LaSbS₂Br₂ (space group P2₁/c, no. 14), S-on-Br antisite, lattice site 4e (0.42, 0.12, 0.37), growth environment where the defect forms most readily by r2SCAN+rVV10 with HSE06 band edges → formation energy with Fermi level at valence band top (charge +1) -0.12 eV, formation energy with Fermi level at valence band top (charge -1) 2.03 eV
ZnAl2O4 spinel (space group Fd-3m), O vacancy, in the growth that favours it most by r2SCAN with HSE06 band edges (remark: further charges may be stable) → formation energy with Fermi level at valence band top (charge +2) -3.53 eV, formation energy with Fermi level at valence band top (charge +1) -0.64 eV, formation energy with Fermi level at valence band top (charge 0) 2.53 eV
InSbS3 (space group Pnma), V on In's site, in the growth that favours it most by r2SCAN+rVV10 with HSE06 band edges → formation energy with Fermi level at valence band top (charge +2) -0.89 eV, formation energy with Fermi level at valence band top (charge +1) -0.33 eV, formation energy with Fermi level at valence band top (charge 0) 0.42 eV, formation energy with Fermi level at valence band top (charge -1) 1.96 eV
ZnAlAsS (space group R3m), Mn on Zn's site, in the growth that favours it most by r2SCAN with HSE06 band edges → formation energy with Fermi level at valence band top (charge -1) 2.71 eV
CuPt-ordered In₂AsP, Fe incorporated on the In sublattice, Wyckoff position 3a at (0, 0, 0.5), chemical potentials most favourable to the defect by r2SCAN+rVV10 with HSE06 band edges → formation energy with Fermi level at valence band top (charge +1) 2.51 eV, formation energy with Fermi level at valence band top (charge 0) 1.77 eV, formation energy with Fermi level at valence band top (charge -1) 2.41 eV, formation energy with Fermi level at valence band top (charge -2) 3.92 eV
SrZn2O3 (space group Immm), interstitial H, in the growth that favours it most by r2SCAN with HSE06 band edges → formation energy with Fermi level at valence band top (charge +1) -1.06 eV, formation energy with Fermi level at valence band top (charge -1) 4.57 eV
AgIn5S8 (space group F-43m), S on In's site, site 16e at 0.63 0.63 0.63, in the growth that favours it most by r2SCAN with HSE06 band edges (remark: further charges may be stable) → formation energy with Fermi level at valence band top (charge +1) 0.74 eV, formation energy with Fermi level at valence band top (charge 0) 1.68 eV
K₃P₆N₁₁ (space group P4₁32, no. 213), N vacancy defect, defect on 12d at 0.12, 0.2, 0.45, atomic chemical potentials from the phases the material would decompose to by r2SCAN with HSE06 band edges (remark: further charges may be stable) → formation energy with Fermi level at valence band top (charge +1) -0.40 eV, formation energy with Fermi level at valence band top (charge 0) 2.63 eV, formation energy with Fermi level at valence band top (charge -1) 6.12 eV, formation energy with Fermi level at valence band top (charge -2) 10.49 eV, formation energy with Fermi level at valence band top (charge -3) 14.94 eV
cubic antiperovskite Sr₃BiN, Te incorporated on the Bi sublattice, at the defect's most favorable μ limit by r2SCAN+rVV10 with HSE06 band edges → formation energy with Fermi level at valence band top (charge +1) -0.69 eV, formation energy with Fermi level at valence band top (charge 0) 0.22 eV
MgCd₂ZnSe₄ (space group I4̄, no. 82), Al incorporated on the Zn sublattice, at the defect's most favorable μ limit by r2SCAN+rVV10 with HSE06 band edges → formation energy with Fermi level at valence band top (charge +1) -1.68 eV, formation energy with Fermi level at valence band top (charge 0) 0.53 eV
La₄Bi₂O₉ (space group P1, no. 1), Cl incorporated on the O sublattice, Wyckoff position 1a at (0.17, 0.6, 0.58), chemical potentials most favourable to the defect by r2SCAN with HSE06 band edges → formation energy with Fermi level at valence band top (charge +1) -1.77 eV, formation energy with Fermi level at valence band top (charge 0) 0.87 eV, formation energy with Fermi level at valence band top (charge -1) 2.85 eV
P₂N₆H₁₀S (space group P2₁/c, no. 14), N vacancy defect, position 4e, fractional coordinates 0.17, 0.62, 0.68, with the crystal's decomposition phases as atomic reservoirs by r2SCAN+rVV10 with HSE06 band edges (remark: further charges may be stable) → formation energy with Fermi level at valence band top (charge +1) -0.50 eV, formation energy with Fermi level at valence band top (charge 0) 1.82 eV, formation energy with Fermi level at valence band top (charge -1) 4.91 eV
InGa7As8 (space group F-43m), interstitial H, in the growth that favours it most by r2SCAN with HSE06 band edges → formation energy with Fermi level at valence band top (charge +1) 1.42 eV, formation energy with Fermi level at valence band top (charge -1) 2.94 eV
Ba₄Ti₃O₁₀ (space group Fmm2, no. 42), K incorporated on the Ba sublattice, 8c site at fractional coordinates (0, 0.2, 0.0), growth optimized for forming this defect by r2SCAN with HSE06 band edges → formation energy with Fermi level at valence band top (charge +1) 1.22 eV, formation energy with Fermi level at valence band top (charge -1) 1.83 eV
tialite (Al₂TiO₅), Mg incorporated on the Al sublattice, at the defect's most favorable μ limit by r2SCAN with HSE06 band edges → formation energy with Fermi level at valence band top (charge +2) 1.76 eV, formation energy with Fermi level at valence band top (charge 0) 1.91 eV, formation energy with Fermi level at valence band top (charge -1) 3.10 eV
BaPdTeO₆ (space group P312, no. 149), Pd-on-Ba antisite, chemical potential limit: equilibrium with host decomposition phases by r2SCAN with HSE06 band edges (remark: further charges may be stable) → formation energy with Fermi level at valence band top (charge 0) 2.68 eV, formation energy with Fermi level at valence band top (charge -1) 5.06 eV, formation energy with Fermi level at valence band top (charge -2) 8.05 eV
BaTe4O9 (space group C2/c), Ba vacancy, in the growth that favours it most by r2SCAN with HSE06 band edges (remark: further charges may be stable) → formation energy with Fermi level at valence band top (charge 0) 3.14 eV, formation energy with Fermi level at valence band top (charge -2) 5.34 eV
hexagonal YInO₃ (space group P6₃cm, no. 185), N incorporated on the O sublattice, 4b position, (x, y, z) = (1/3, 2/3, 0.24), growth chemical potentials giving the defect its lowest E_form by r2SCAN with HSE06 band edges → formation energy with Fermi level at valence band top (charge +3) -0.43 eV, formation energy with Fermi level at valence band top (charge +2) 0.50 eV, formation energy with Fermi level at valence band top (charge 0) 2.63 eV, formation energy with Fermi level at valence band top (charge -1) 4.59 eV
MgCd₃Se₄ (space group P4̄3m, no. 215), Cd vacancy defect, at the defect's most favorable μ limit by r2SCAN+rVV10 with HSE06 band edges → formation energy with Fermi level at valence band top (charge +4) 2.25 eV, formation energy with Fermi level at valence band top (charge +3) 1.73 eV, formation energy with Fermi level at valence band top (charge +2) 1.57 eV, formation energy with Fermi level at valence band top (charge +1) 2.48 eV, formation energy with Fermi level at valence band top (charge 0) 2.62 eV, formation energy with Fermi level at valence band top (charge -1) 2.94 eV
Zn₂TaN₃ (space group Cmc2₁, no. 36), Zn-on-N antisite, Wyckoff position 4a at (0, 0.35, 0.86), chemical potentials set by the host's decomposition phases by r2SCAN with HSE06 band edges (remark: further charges may be stable) → formation energy with Fermi level at valence band top (charge +2) 1.54 eV, formation energy with Fermi level at valence band top (charge +1) 3.33 eV, formation energy with Fermi level at valence band top (charge 0) 5.69 eV, formation energy with Fermi level at valence band top (charge -1) 8.25 eV, formation energy with Fermi level at valence band top (charge -2) 11.53 eV
Li₂CaGeO₄ (space group I4̄2m, no. 121), Li-on-Ge antisite, at the defect's most favorable μ limit by r2SCAN with HSE06 band edges → formation energy with Fermi level at valence band top (charge +3) 1.18 eV, formation energy with Fermi level at valence band top (charge +2) 1.60 eV, formation energy with Fermi level at valence band top (charge 0) 4.46 eV, formation energy with Fermi level at valence band top (charge -1) 6.50 eV, formation energy with Fermi level at valence band top (charge -2) 8.86 eV, formation energy with Fermi level at valence band top (charge -3) 12.57 eV
periclase (MgO), Ti interstitial, at the defect's most favorable μ limit by r2SCAN with HSE06 band edges (remark: further charges may be stable) → formation energy with Fermi level at valence band top (charge +1) 6.81 eV, formation energy with Fermi level at valence band top (charge 0) 12.92 eV
C17H17O5P (space group P21), F on O's site, site 2a at 0.13 0.66 0.6, in equilibrium with the phases into which the crystal would decompose by r2SCAN+rVV10 with HSE06 band edges (remark: further charges may be stable) → formation energy with Fermi level at valence band top (charge +1) -1.45 eV
BaSi6ON8 (space group Imm2), S on N's site, site 4c at 0.23 0 0.44, in the growth that favours it most by r2SCAN with HSE06 band edges → formation energy with Fermi level at valence band top (charge 0) 4.15 eV, formation energy with Fermi level at valence band top (charge -1) 8.28 eV
Mg₆GeO₈ (space group Fm3̄m, no. 225), Mg self-interstitial, at the defect's most favorable μ limit by r2SCAN with HSE06 band edges (remark: further charges may be stable) → formation energy with Fermi level at valence band top (charge +2) -6.16 eV
HgP₂ (space group P4₃2₁2, no. 96), Se incorporated on the P sublattice, 8b site (0.02, 0.02, 0.63), under growth conditions most favorable to the defect by r2SCAN with HSE06 band edges → formation energy with Fermi level at valence band top (charge +1) -0.03 eV, formation energy with Fermi level at valence band top (charge 0) 1.49 eV, formation energy with Fermi level at valence band top (charge -1) 2.69 eV
KNbS₂ (space group P6₃/mmc, no. 194), K vacancy defect, at the defect's most favorable μ limit by r2SCAN with HSE06 band edges (remark: Its formation energy is below zero at every Fermi level, so either the crystal takes up this defect in bulk, or a competing phase that would limit it isn't listed) → formation energy with Fermi level at valence band top (charge 0) -0.40 eV, formation energy with Fermi level at valence band top (charge -1) -0.34 eV
Cs₂Te₃ (space group Cmc2₁, no. 36), N incorporated on the Te sublattice, Wyckoff position 4a at (0, 0.28, 0.65), chemical potentials most favourable to the defect by r2SCAN+rVV10 with HSE06 band edges → formation energy with Fermi level at valence band top (charge +1) 3.67 eV, formation energy with Fermi level at valence band top (charge 0) 3.89 eV, formation energy with Fermi level at valence band top (charge -1) 5.16 eV
BaWTeO5F2 (space group P21/c), Sb on Te's site, in the growth that favours it most by r2SCAN with HSE06 band edges → formation energy with Fermi level at valence band top (charge +1) -1.32 eV, formation energy with Fermi level at valence band top (charge -1) 3.00 eV
Rb2Pd3Se4 (space group Fddd), O on Se's site, in the growth that favours it most by r2SCAN+rVV10 with HSE06 band edges → formation energy with Fermi level at valence band top (charge 0) 0.94 eV
Ba₃MgTa₂O₉ (space group P3̄m1, no. 164), Mg-on-Ba antisite, Wyckoff position 1a at (0, 0, 0), chemical potentials most favourable to the defect by r2SCAN with HSE06 band edges → formation energy with Fermi level at valence band top (charge +2) 1.43 eV, formation energy with Fermi level at valence band top (charge 0) 1.74 eV
AgBi2CuO2S2 (space group P-4m2), O vacancy, site 1d at 0 0 0.5, in the growth that favours it most by r2SCAN with HSE06 band edges (remark: further charges may be stable; By its imaginary polar vibration the perfect crystal would distort at 0 K, and these numbers are for the undistorted form) → formation energy with Fermi level at valence band top (charge 0) 1.57 eV